DFT results

[DFT (r2SCAN)] Hf₃Y in P6₃/mmc, hexagonal: distance to the convex hull = 116 meV atom⁻¹, cohesive energy = 5.69 eV per atom, DOS(EF) = 0.73 per eV per atom, bare Sommerfeld coefficient = 6.88 mJ/(mol K²), volumetric mass density = 10.62 g cm⁻³, formation energy with SOC = 0.116 eV per atom
[DFT (r2SCAN)] BaGa₃Pd in I4mm, tetragonal: distance to the convex hull = 24 meV atom⁻¹, cohesive energy = 3.53 eV per atom, DOS(EF) = 0.43 per eV per atom, bare Sommerfeld coefficient = 5.00 mJ/(mol K²), volumetric mass density = 6.86 g cm⁻³
[r²SCAN, harmonic] TiMn2Co4Sb3 in I-4m2: ratio of upper to lower edge energy of the lowest-energy phonon gap with the r2SCAN meta-GGA (taken as 1 if gapless) = 1, zero-point energy (r2SCAN) = 35.5 meV atom⁻¹, entropy of lattice vibrations at 298 K at the r2SCAN level = 294 J/(mol K)
[DFT (r2SCAN)] Sr2MgAg4Ge3 in P-4m2: distance to the convex hull = 104 meV atom⁻¹, cohesive energy = 3.15 eV per atom, DOS(EF) = 0.44 per eV per atom, bare Sommerfeld coefficient = 10.4 mJ/(mol K²), volumetric mass density = 6.37 g cm⁻³
[DFT (r2SCAN)] C₂RuSc₂ in P4/mbm, tetragonal: distance to the convex hull = 72 meV atom⁻¹, cohesive energy = 6.43 eV per atom, DOS(EF) = 0.22 per eV per atom, bare Sommerfeld coefficient = 2.55 mJ/(mol K²), volumetric mass density = 6.26 g cm⁻³
[DFT (r2SCAN)] Ca2Rh5SnB2 in P4/mbm: distance to the convex hull = 0.0 meV atom⁻¹, cohesive energy = 5.38 eV per atom, DOS(EF) = 0.24 per eV per atom, bare Sommerfeld coefficient = 5.7 mJ/(mol K²), volumetric mass density = 8.40 g cm⁻³, formation energy with SOC = -0.674 eV per atom
[DFT (r2SCAN)] FHHgO in P2₁2₁2₁, orthorhombic: heat capacity Cv at 50 K = 24.0 J/(mol K), heat capacity Cv at 100 K = 41.6 J/(mol K), heat capacity Cv at 200 K = 59.6 J/(mol K), heat capacity Cv at 298 K = 68.4 J/(mol K), heat capacity Cv at 600 K = 82.0 J/(mol K), heat capacity Cv at 1000 K = 89.6 J/(mol K)
[DFT (r2SCAN)] PuSi₂ in P6/mmm, hexagonal: distance to the convex hull = 0.0 meV atom⁻¹, cohesive energy = 4.80 eV per atom, DOS(EF) = 0.42 per eV per atom, bare Sommerfeld coefficient = 3.00 mJ/(mol K²), volumetric mass density = 8.85 g cm⁻³, formation energy with SOC = -0.609 eV per atom [experimental value: density 9.18 g/cm³ (β, hexagonal, theoretical density)]
[DFT (r2SCAN)] YScCuGa in F-43m: distance to the convex hull = 61 meV atom⁻¹, cohesive energy = 4.18 eV per atom, DOS(EF) = 0.58 per eV per atom, bare Sommerfeld coefficient = 5.48 mJ/(mol K²), volumetric mass density = 5.56 g cm⁻³
[PBEsol+DMFT] Ba4Rh2AgAuN2 in I4/mmm: γel = 8.25 mJ/(mol K²)
[DFT (r2SCAN)] Ge₂O₅Sr in P1̄, triclinic: heat capacity Cv at 50 K = 19.2 J/(mol K), heat capacity Cv at 100 K = 57.6 J/(mol K), heat capacity Cv at 200 K = 115.2 J/(mol K), heat capacity Cv at 298 K = 147.2 J/(mol K), heat capacity Cv at 600 K = 182.4 J/(mol K), heat capacity Cv at 1000 K = 192.8 J/(mol K)
[DFT (r2SCAN)] Fe3GaGe2 in P6/mmm: distance to the convex hull = 1 meV atom⁻¹, cohesive energy = 4.18 eV per atom, DOS(EF) = 0.30 per eV per atom, bare Sommerfeld coefficient = 4.26 mJ/(mol K²), volumetric mass density = 7.29 g cm⁻³
[DFT (r2SCAN)] AgCaGe₂Ni in I4̄m2, tetragonal: distance to the convex hull = 114 meV atom⁻¹, cohesive energy = 3.81 eV per atom, DOS(EF) = 0.53 per eV per atom, bare Sommerfeld coefficient = 6.20 mJ/(mol K²), volumetric mass density = 6.37 g cm⁻³
[DFT (r2SCAN)] Al₆O₁₁Sr₂ in Pnnm, orthorhombic: vibrational contribution to the entropy at 50 K = 17 J/(mol K), vibrational contribution to the entropy at 100 K = 66 J/(mol K), vibrational contribution to the entropy at 200 K = 186 J/(mol K), vibrational contribution to the entropy at 298 K = 298 J/(mol K), vibrational contribution to the entropy at 600 K = 562 J/(mol K), vibrational contribution to the entropy at 1000 K = 787 J/(mol K)
[DFT (r2SCAN)] AgPd₅Se₈ in F4̄3m, cubic: distance to the convex hull = 39 meV atom⁻¹, cohesive energy = 3.41 eV per atom, DOS(EF) = 0.45 per eV per atom, bare Sommerfeld coefficient = 14.8 mJ/(mol K²), volumetric mass density = 7.00 g cm⁻³
[DFT (r2SCAN)] Nb₃RhTe₆ in P6₃22, hexagonal: distance to the convex hull = 53 meV atom⁻¹, cohesive energy = 4.33 eV per atom, DOS(EF) = 0.68 per eV per atom, bare Sommerfeld coefficient = 16.1 mJ/(mol K²), volumetric mass density = 7.81 g cm⁻³, formation energy with SOC = -0.486 eV per atom